DFT results

Compound	Space group	Method	Result
Hf$_{4}$CuP	P4/mcc	r²SCAN	field gradient Vzz (Hf) 7.74 ×10²¹ V/m²; field gradient's asymmetry (Hf) 0.68; quadrupole coupling size (Hf) 631 MHz; highest NQR line (Hf) 129 MHz; field gradient Vzz (Cu) 3.92 ×10²¹ V/m²; field gradient's asymmetry (Cu) 0.00
Ac3UO6Cl3	P63/m	r²SCAN	field gradient Vzz (Ac) -8.99 ×10²¹ V/m²; field gradient's asymmetry (Ac) 0.74; field gradient Vzz (U) -105 ×10²¹ V/m²; field gradient's asymmetry (U) 0.00; field gradient Vzz (O) 1.18 ×10²¹ V/m²; field gradient's asymmetry (O) 0.61